Calculated properties

crystal	space group	system	lab value	theory	remark	result
Mg3Al14O24	No. 8	Mg-on-Al antisite, site 4b at 0.0 0.25 0.38, in the growth that favours it most	-	r²SCAN with HSE06 band edges	further charges may be stable	defect formation energy at mid-gap -0.38 eV
TiIn2	P4/mmm	-	-	DFT-r2SCAN	-	imaginary dielectric function ε2 (interband only) at 0.5 eV 23; imaginary dielectric function ε2 (interband only) at 0.75 eV 28; imaginary dielectric function ε2 (interband only) at 1 eV 24; imaginary dielectric function ε2 (interband only) at 1.25 eV 17; imaginary dielectric function ε2 (interband only) at 1.5 eV 17; imaginary dielectric function ε2 (interband only) at 2 eV 17
Ag3FeF7	No. 8	-	-	r²SCAN+U shifted to the HSE06 gap	-	computed absorption onset energy minus bandgap 0.09 eV; optical absorption edge at 10 μm⁻¹ (direct transitions only) 1.18 eV; ideal solar conversion efficiency of a 0.5 micron thick PV cell without phonon-assisted absorption 26.3 %
ScZr4In	No. 65	(010)-oriented surface, 21.2 Å film	-	DFT (LDA)	doubtful: it includes the strain energy of another functional's geometry	E_surf 2.15 J/m^2
monoclinic HfO2	-	substitutional Lu on the Hf site adjacent to substitutional Al on the Hf site	-	DFT-r2SCAN	the host may rearrange around Al_Hf–Lu_Hf(+1); a lower state of Al_Hf–Lu_Hf(+1) may be missing; the host may rearrange around Al_Hf–Lu_Hf(0)	(0/+1) donor level above the valence band 0.31 eV
InSnSe	No. 139	-	-	r²SCAN+rVV10	-	average QTAIM charge of In 0.81 e; average QTAIM charge of Sn 0.12 e; average QTAIM charge of Se -0.92 e
SnO2	No. 227	-	SnO2 (rutile, P42/mnm): band gap 3.5 eV	DD-r²SCANH	-	computed lowest direct bandgap 5.099 eV
MgSi2B12	Pnma	Si vacancy, site 4c at 0.08 0.25 0.87	-	r²SCAN with HSE06 band edges	-	emission FWHM at 300 K for electron capture in charge state 0 0.30 eV
Sc2PtGa3	No. 156	-	-	DFT-r2SCAN	-	softest optical mode frequency at q = 0 (negative if unstable) 98.69 1/cm
CuTh2(PO4)3	No. 15	-	-	DFT-r2SCAN	-	constant-volume specific heat (Cv, 298 K) 0.373 kJ/(kg K)
Sr(PF6)2	P-4m2	-	-	r²SCAN+rVV10 and r²SCAN	-	frequency of the most intense Raman mode 716 1/cm; percent of the area under the Raman spectrum due to the strongest band 56; absolute Raman scattering efficiency of the strongest line 24 ×10⁻⁹ per cm per sr; Raman efficiency (total) 42 ×10⁻⁹ per cm per sr; isotropic average of the electronic dielectric tensor 1.83
GeNbS3	Pnma	-	-	r²SCAN+rVV10	-	average QTAIM charge of Ge 0.92 e; average QTAIM charge of Nb 1.81 e; average QTAIM charge of S -0.91 e